Calculated properties

r2SCAN+U shifted to the HSE06 gap gives K3MoF6 (Fm-3m) an onset of direct absorption at 10 per μm of 7.95 eV, a direct absorption at 589 nm of 0.00 per μm and an efficiency of an ideal solar cell 0.5 μm thick by direct absorption of 0.0 %. r2SCAN shifted to the HSE06 gap predicts that Ra2LuPaO6 (radium lutetium protactinium oxide) (Fm-3m) has an onset of direct absorption at 10 per μm of 6.27 eV, a direct absorption at 589 nm of 0.00 per μm and an efficiency of an ideal solar cell 0.5 μm thick by direct absorption of 0.0 %. r2SCAN+U shifted to the HSE06 gap gives NaTl2CrF6 (sodium thallium chromium fluoride) (Fm-3m) an onset of direct absorption at 10 per μm of 6.37 eV, a direct absorption at 589 nm of 0.00 per μm and an efficiency of an ideal solar cell 0.5 μm thick by direct absorption of 0.0 %. r2SCAN shifted to the HSE06 gap + spin-orbit coupling gives Bi2Ti2O7 (Fd-3m) an onset of direct absorption at 10 per μm of 3.77 eV, a direct absorption at 589 nm of 0.00 per μm and an efficiency of an ideal solar cell 0.5 μm thick by direct absorption of 1.2 %. r2SCAN+U shifted to the HSE06 gap predicts that BaNdFe2O5 (barium neodymium iron oxide) (P4/mmm) (remark: 4f levels left out) has an onset of direct absorption at 10 per μm of 1.62 eV. r2SCAN shifted to the HSE06 gap predicts that Er2Ti2O7 (Fd-3m) has an onset of direct absorption at 10 per μm of 4.73 eV, a direct absorption at 589 nm of 0.00 per μm and an efficiency of an ideal solar cell 0.5 μm thick by direct absorption of 0.0 %. r2SCAN+U shifted to the HSE06 gap gives MnSc2O4 (manganese scandium oxide) (Fd-3m) an onset of direct absorption at 10 per μm of 5.86 eV, a direct absorption at 589 nm of 0.00 per μm and an efficiency of an ideal solar cell 0.5 μm thick by direct absorption of 0.0 %. r2SCAN shifted to the HSE06 gap predicts that VNa6O5Br (F-43m) has an onset of direct absorption at 10 per μm of 5.68 eV, a direct absorption at 589 nm of 0.00 per μm and an efficiency of an ideal solar cell 0.5 μm thick by direct absorption of 0.0 %.